Computed values

With HSE06, we obtain for inverse perovskite Sr3GeO (space group #62) a calculated bandgap of 0.74 eV.
Calculations on YNiGe2 (space group Cmcm) with PBEsol yield a shear modulus G of 47 GPa and a modulus of elasticity of 124 GPa.
With r2SCAN+rVV10 and r2SCAN, we obtain for YSiTe3 (space group #162) an electron polaron coupling constant α of 0.556, a polaron binding energy E_pol (electron) of 13 meV, an electron polaron effective mass of 0.50 m_e, a hole Fröhlich coupling constant of 0.708, a binding energy E_pol of a hole polaron of 17 meV and a mean energy of the longitudinal polar phonons of 24 meV.
Calculations on La2Pt3AuZn4 (space group #115) with r²SCAN yield an interband imaginary permittivity ε″ at 3 eV of 10 and an interband imaginary permittivity ε″ at 5 eV of 5.4.
With LDA, we obtain for Al2Ti2O7 (space group #12) an effective mass of electrons of 1.61 m_e.
With r2SCAN+rVV10, we obtain for the CuAu (101)–Mg-terminated KMgF3 (001) interface an interface spacing of 2.48 angstrom.
Calculations on Li2CdW2O8 (space group P-1) with r²SCAN yield an E_hull of 6 meV atom⁻¹, an atomisation energy per atom of 5.56 eV atom⁻¹, a density of 7.03 g/cm3 and a ΔE_f with SOC of -2.247 eV atom⁻¹.
Calculations on the MgHfNiZn(110) surface (space group #216) (4.4 Å thick film) with PBEsol+DMFT yield a maximum dynamically screened moment of a d shell in the paramagnetic state of 0.057 μ_B, a largest instantaneous d-electron local moment of 0.988 μ_B and a quasiparticle mass enhancement factor m*/m_b of 1.081.